DFT results

compound, space group, method, result
sodium copper zirconium fluoride (NaCuZr2F11), "P-1, No. 2", DFT-r2SCAN, elastic constant (C24) 2.6 GPa; elastic constant (C25) -2.0 GPa; elastic constant (C26) 10.0 GPa; elastic constant (C34) 28.4 GPa; elastic constant (C35) -37.0 GPa; elastic constant (C36) -8.2 GPa
intermetallic ScRuPtAl, "Pmmm, No. 47", DFT-r2SCAN, elastic constant (C11) 270 GPa; elastic constant (C12) 129 GPa; elastic constant (C13) 139 GPa; elastic constant (C22) 289 GPa; elastic constant (C23) 129 GPa; elastic constant (C33) 305 GPa
intermetallic W2Co3Rh3, "P-6m2, No. 187", DFT-r2SCAN, elastic constant (C11) 474 GPa; elastic constant (C12) 192 GPa; elastic constant (C13) 149 GPa; elastic constant (C33) 462 GPa; elastic constant (C44) 112 GPa
intermetallic Y2CoAl3, "R-3m, No. 166", DFT-r2SCAN, elastic constant (C11) 171 GPa; elastic constant (C12) 49.1 GPa; elastic constant (C13) 41.0 GPa; elastic constant (C33) 168 GPa; elastic constant (C44) 59.7 GPa; elastic constant (C14) -0.1 GPa
C3H10BF4N, P21/m, r²SCAN+rVV10, elastic constant (C46) -0.8 GPa
holmium oxysulfate, "C2/c, No. 15", DFT-r2SCAN, elastic constant (C44) 86.8 GPa; elastic constant (C55) 48.1 GPa; elastic constant (C66) 45.2 GPa; elastic constant (C15) -13.0 GPa; elastic constant (C25) 14.7 GPa; elastic constant (C35) 4.9 GPa
lithium titanium oxide (LiTiO2), "P-1, No. 2", r²SCAN+U, elastic constant (C24) 31.0 GPa; elastic constant (C25) -2.3 GPa; elastic constant (C26) -3.6 GPa; elastic constant (C34) -5.8 GPa; elastic constant (C35) -9.7 GPa; elastic constant (C36) 5.4 GPa
tin vanadium sulfide (SnV4S8), "F-43m, No. 216", DFT-r2SCAN, elastic constant (C11) 99.4 GPa; elastic constant (C12) 40.5 GPa; elastic constant (C44) 46.2 GPa
intermetallic Nb2PdPt3, "Pmm2, No. 25", DFT-r2SCAN, elastic constant (C44) 147 GPa; elastic constant (C55) 68.5 GPa; elastic constant (C66) 139 GPa
intermetallic BaSr2Ag6, "P6/mmm, No. 191", DFT-r2SCAN, elastic constant (C11) 78.2 GPa; elastic constant (C12) 46.4 GPa; elastic constant (C13) 25.0 GPa; elastic constant (C33) 42.3 GPa; elastic constant (C44) 18.6 GPa
La2Ni2Ag3, C2/m, DFT-r2SCAN, elastic constant (C44) 35.8 GPa; elastic constant (C55) 29.0 GPa; elastic constant (C66) 30.0 GPa; elastic constant (C15) -3.1 GPa; elastic constant (C25) 1.3 GPa; elastic constant (C35) -3.8 GPa
L21 FeCo2Si, -, DFT-r2SCAN, elastic constant (C11) 340 GPa; elastic constant (C12) 171 GPa; elastic constant (C44) 160 GPa
calcium amide, "P2_1/c, No. 14", DFT-r2SCAN, elastic constant (C11) 55.1 GPa; elastic constant (C12) 24.9 GPa; elastic constant (C13) 26.1 GPa; elastic constant (C22) 55.2 GPa; elastic constant (C23) 37.1 GPa; elastic constant (C33) 47.7 GPa
AgInSe2O8, "C2/m, No. 12", DFT-r2SCAN, elastic constant (C46) 4.3 GPa
intermetallic Ti2MoAu, "P4/mmm, No. 123", DFT-r2SCAN, elastic constant (C11) 266 GPa; elastic constant (C12) 137 GPa; elastic constant (C13) 119 GPa; elastic constant (C33) 247 GPa; elastic constant (C44) 35.7 GPa; elastic constant (C66) 36.3 GPa
intermetallic Y3Au3Zn8, "C2/m, No. 12", DFT-r2SCAN, elastic constant (C11) 154 GPa; elastic constant (C12) 60.9 GPa; elastic constant (C13) 68.4 GPa; elastic constant (C22) 153 GPa; elastic constant (C23) 89.5 GPa; elastic constant (C33) 149 GPa
MgTiF6, Fm-3m, DFT-r2SCAN, elastic constant (C11) 212 GPa; elastic constant (C12) 22.7 GPa; elastic constant (C44) 25.3 GPa
strontium calcium germanide (SrCaGe2), "Pmc2_1, No. 26", DFT-r2SCAN, elastic constant (C44) 28.1 GPa; elastic constant (C55) 43.5 GPa; elastic constant (C66) 34.9 GPa
magnesium gallium fluoride (MgGaF5), "P2_12_12_1, No. 19", DFT-r2SCAN, elastic constant (C44) 17.9 GPa; elastic constant (C55) 30.0 GPa; elastic constant (C66) 83.9 GPa
C12H24CuN10O8, "P-1, No. 2", r²SCAN+rVV10, elastic constant (C11) 21.7 GPa; elastic constant (C12) 10.9 GPa; elastic constant (C13) 14.0 GPa; elastic constant (C22) 57.9 GPa; elastic constant (C23) 47.8 GPa; elastic constant (C33) 70.7 GPa
La2AsSe, "I4_1/amd, No. 141", r²SCAN+rVV10, elastic constant (C11) 182 GPa; elastic constant (C12) 21.0 GPa; elastic constant (C13) 21.4 GPa; elastic constant (C33) 175 GPa; elastic constant (C44) 27.0 GPa; elastic constant (C66) 27.9 GPa
ScTl2SbTe4, "P2/m, No. 10", r²SCAN+rVV10, elastic constant (C46) 15.8 GPa
intermetallic Ti3Ni2Cu3, "P-62m, No. 189", DFT-r2SCAN, elastic constant (C11) 239 GPa; elastic constant (C12) 114 GPa; elastic constant (C13) 113 GPa; elastic constant (C33) 209 GPa; elastic constant (C44) 59.0 GPa
calcium platinum silicide (CaPt2Si), "P6_222, No. 180", DFT-r2SCAN, elastic constant (C11) 173 GPa; elastic constant (C12) 106 GPa; elastic constant (C13) 119 GPa; elastic constant (C33) 155 GPa; elastic constant (C44) 57.9 GPa